Within r²SCAN, V$_{3}$Ru$_{2}$Rh (#123) is found to have a μ_0M_s of 0.50 T and a spin polarization P at the Fermi energy of 77 %.

KSiF$_{6}$ (#166) was studied in r²SCAN, where its μ_0M_s equals 0.11 T and its spin polarization P at the Fermi energy equals -100 %.